Compound	Symmetry	System	Method	Result
MnSO4	F-43m	-	r2SCAN+U	me* 0.67 m0
C20H10N2	P-1	at 4 GPa	SCC-DFTB+LJ (tight binding)	hole effective mass (harmonic mean over directions) 5.020 m0